Simulation summary

| formula | symmetry | functional | Sommerfeld coefficient γ in r2SCAN [mJ/(mol K²)] |
|---|---|---|---|
| trigonal CuNb2Se4 | P3m1 | r2SCAN with the coupling to phonons | 14.65 |
| cubic BaLa3Bi4 | Pm-3m | r2SCAN with the coupling to phonons | 12.11 |
| hexagonal CaRh3B2 | P6/mmm | r2SCAN with the coupling to phonons | 2.70 |
| tetragonal AgCdAl8 | P4mm | r2SCAN with the coupling to phonons | 11.92 |
| tetragonal YNiAsO | P4/nmm | r2SCAN with the coupling to phonons | 5.55 |
| spinel CuZr2S4 | - | r2SCAN with the coupling to phonons | 9.52 |
| monoclinic Sr4NiPdCu2 | Pm | r2SCAN with the coupling to phonons | 14.33 |
| rhombohedral Ti5ON4 | R-3m | r2SCAN with the coupling to phonons | 26.76 |
| rhombohedral CaTi4N5 | R-3m | r2SCAN with the coupling to phonons | 13.66 |
| LiAu2Sn | Pmmn | r2SCAN with the coupling to phonons | 3.44 |